Simulation summary

Formula; Space group; Theory; Result
CdRb2SnTe4; I-42m; r2SCAN meta-GGA; "volume of the unit cell 598.2 Å³; number of formula units Z 2"
Al2Sn3N4; R3m; r2SCAN+rVV10; "volume of the unit cell (hexagonal axes) 779.2 Å³; number of formula units Z 6"
Ca4ZnO5; I4; HSE06 hybrid DFT; "volume of the unit cell 261.3 Å³; number of atoms in the cell 20; volume per atom 13.06 Å³"
CdGeO4Zn; Pmma; GGA-PBEsol; "volume of the unit cell 164.5 Å³; number of atoms in the cell 14"
Cu4Mg3PdZn; Fmm2; PET-MAD-S 1.6 (machine-learned potential); volume of the unit cell (Z = 4) 516.1 Å³
Fe2IrNi4Pt; Pmm2; GGA-PBEsol; "volume of the unit cell 94.54 Å³; number of atoms in the cell 8; volume per atom 11.82 Å³"
Mn3TiP6Te2O24; R3; r2SCAN+U; "volume of the unit cell (hexagonal axes, 108 atoms) 1461 Å³; volume per atom 13.53 Å³"
α-zirconium diiodide; -; r2SCAN+rVV10; "volume of the unit cell 385.9 Å³; number of atoms in the cell 12"
Ga2InSb3; Cm; GGA-PBEsol; "volume of the unit cell 366.9 Å³; number of atoms in the cell 12; volume per atom 30.58 Å³"
SnSe2; Fd-3m; r2SCAN+D3(BJ); "volume of the unit cell 1274 Å³; number of atoms in the cell 48; volume per atom 26.54 Å³"
LaBi3Mo4N12; C2; GGA-PBEsol; volume of the unit cell (Z = 2) 644.1 Å³
CsF5Pb2; I4/mcm; GGA-PBE; volume of the unit cell (32 atoms) 701.1 Å³
Ti2RuBeP2; Pmc21; r2SCAN+rVV10; volume of the unit cell (12 atoms) 152.9 Å³
Ni5Si3Sr; Cmcm; r2SCAN meta-GGA; "volume of the unit cell (36 atoms) 505.1 Å³; volume per atom 14.03 Å³"
Sc5Se5Te; C2/m; r2SCAN meta-GGA; "volume of the unit cell (22 atoms) 504.7 Å³; volume per atom 22.94 Å³"
EuSiF6; R-3m; r2SCAN meta-GGA; "volume of the unit cell (hexagonal axes) 281.3 Å³; number of formula units Z 3"
NiPtSn2Zr2; R3m; PET-MAD-S 1.6 (machine-learned potential); "volume of the unit cell (hexagonal axes) 366.6 Å³; number of formula units Z 3"
antifluorite sodium telluride; -; GGA-PBE; "volume of the unit cell 393.9 Å³; number of atoms in the cell 12"
Hf4V3MoGa4; I-42m; GGA-PBEsol; volume of the unit cell (Z = 2) 396.1 Å³
CaAl2Si2-type As2BaCd2; -; GGA-PBE; "volume of the unit cell 140.8 Å³; number of formula units Z 1"
cubic zinc peroxide; -; SevenNet-l3i5 (machine-learned potential); "volume of the unit cell (12 atoms) 121.7 Å³; volume per atom 10.14 Å³"
lanthanum copper oxytelluride (LaCuOTe); P4/nmm; r2SCAN meta-GGA; "volume of the unit cell (8 atoms) 163.7 Å³; volume per atom 20.46 Å³"
HfSnS4; P-4m2; GGA-PBEsol; "volume of the unit cell (Z = 1) 126.3 Å³; volume per atom 21.05 Å³"
Li17In21O40; Cm; r2SCAN meta-GGA; "volume of the unit cell 1763 Å³; number of atoms in the cell 156"
ReS3TeW; P3m1; BEEF-vdW; volume of the unit cell (Z = 1) 124.2 Å³
Er3CuSiS7; P63; r2SCAN meta-GGA; "volume of the unit cell (Z = 2) 470.6 Å³; volume per atom 19.61 Å³"
Na5NiS4; I-42m; BEEF-vdW; "volume of the unit cell (Z = 2) 475.0 Å³; volume per atom 23.75 Å³"
CdHgZn2Se4; Pm; r2SCAN meta-GGA; "volume of the unit cell 206.4 Å³; number of atoms in the cell 8"
AsSSi; P-1; rev-vdW-DF2; volume of the unit cell (6 atoms) 137.2 Å³
AlKS2; P-4m2; HSE06 hybrid DFT; "volume of the unit cell 104.4 Å³; number of atoms in the cell 4"
InS2BrO8; C2/m; r2SCAN meta-GGA; "volume of the unit cell (Z = 2) 393.8 Å³; volume per atom 16.41 Å³"
In2SbAs; R3m; GGA-PBE; "volume of the unit cell (hexagonal axes) 792.7 Å³; number of formula units Z 6; volume per atom 33.03 Å³"